DFT results

Q: What does MACE-MPA-0 (machine-learned potential) give for HgNaSbO4 [I-4] (remark: doubtful: it relaxed to a cell whose proportions differ from the given one's by over 8%)?
A: The bulk modulus is 31 GPa.